Simulation summary

Q: What does DFT-LDA give for TaCoNiGa [F-43m]?
A: The atomic volume is 12 A^3/atom.

Task: estimate the DFT (r2SCAN) result for Hf₃Ni₂Si₃ [Cmcm].
Answer: enthalpy of formation -0.9 eV per atom

Task: estimate the hybrid DFT (HSE06) result for SiS₂ [P2₁/c].
Answer: calculated band gap 4.1 eV

Q: What does r2SCAN shifted to the HSE06 gap give for CaYF₅ [C2/c]?
A: The direct absorption onset at α = 1 μm⁻¹ is 9.55 eV, the calculated blueshift of the absorption onset from the bandgap is 0.11 eV, the direct absorption onset at α = 10 μm⁻¹ is 10.32 eV, the direct-transition absorption coefficient α(589 nm) is 0.00 per μm and the ideal solar conversion efficiency of a 0.5 micron thick PV cell without phonon-assisted absorption is 0.0 %.

Q: What does DFT (r2SCAN) give for ZrCu₂Ga₂ [I4/mmm]?
A: The Cu NQCC (absolute value) is 0.432 MHz, the highest pure quadrupole resonance frequency of copper is 0.216 MHz, the gallium electric field gradient (Vzz) is 2.17 ×10²¹ V/m², the asymmetry parameter of the electric field gradient at Ga is 0.00, the Ga NQCC (absolute value) is 8.99 MHz and the highest pure quadrupole resonance frequency of gallium is 4.50 MHz.

Task: estimate the r2SCAN+rVV10 result for Na₂BaPuCl₈ [P2/m].
Answer: magnetisation μ0M 0.15 T

Task: estimate the DFT (r2SCAN) result for Ba₂GaSbO₆ [Fm3̄m].
Answer: atomic volume 13 A^3/atom

Q: What does DFT (r2SCAN) give for Ca₂Pd₃O₈ [C2/m] (at 300 K)?
A: The median mean free path of heat carriers is 72 nm, the median velocity of the phonons responsible for heat conduction is 3.1 km s⁻¹ and the median relaxation time of heat-carrying phonons is 19 ps.

Task: estimate the DFT (r2SCAN) result for BaMg₂Zn₂Sn₂ [R3̄m].
Answer: mean Ba Bader volume 31.0 Å3, mean Mg Bader volume 6.9 Å3, mean Zn Bader volume 23.1 Å3 and mean Sn Bader volume 41.9 Å3

Q: What does PET-OMat-S (machine-learned potential) give for HgMoN₂ [P6₃mc]?
A: The lowest q = 0 optical phonon frequency ν_opt (minus sign if imaginary) is -51.76 cm⁻¹.

Task: estimate the r2SCAN+rVV10 result for ZnGaAlTe4 [I-4] (at 600 K).
Answer: lattice thermal conductivity 2.9 W/m·K, lattice thermal conductivity κl in the absence of isotopic disorder 3.0 W/m·K, κ_lat (grain size 100 nm) 1.9 W/m·K, lattice thermal diffusivity 2.2 mm²/s, constant-volume heat capacity 1.35 MJ/(m³ K) and heat-capacity-weighted relative anharmonic linewidth (% of phonon frequency) 2.3

Task: estimate the r2SCAN+rVV10 with HSE06 band edges result for Pmmn Cu3Sn(100) on P-3m1 HfS2(0001) (remark: this method failed a lab check: a barrier's change between two metals on one substrate).
Answer: Schottky barrier height for electrons 0.26 eV and Schottky barrier height for holes 1.58 eV